Calculated properties

formula  symmetry  functional  remark  result
uranium cobalt silicide (U₂Co₃Si)  P6₃/mmc, hexagonal  r²SCAN  other calculations of this phase find no net moment  magnetic moment 2.32 μB/formula unit
lithium titanium nitride (Li₃Ti₅N₈)  R3̄m, rhombohedral  r²SCAN  -  net moment per formula unit 0.00 μB
strontium iron oxide (Sr₂Fe₂O₅)  Fmmm, orthorhombic  HSE  -  total magnetic moment per formula unit 0.00 μB
Sc₄SbTe₄  I4/m, tetragonal  r²SCAN  -  magnetic moment 0.00 μB per formula unit
barium iridium oxide (Ba₄Ir₂O₉)  P321, trigonal  r²SCAN  the magnetic order is undecided  total spin moment 0.00 μB per formula unit
Zr-Pt-Sn compound ZrPtSn  P6₃mc, hexagonal  GGA-PBE  -  total magnetic moment per formula unit 0.00 μ_B
V-Mn-Ga compound V₂Mn₃Ga₃  P6₃/mcm, hexagonal  GGA-PBE  another spin order may be lower  magnetic moment 7.5 μB per formula unit
L21 MnFe₂Ge  -  r²SCAN+SOC  other calculations of this phase find no net moment  total spin moment per formula unit 5.69 μB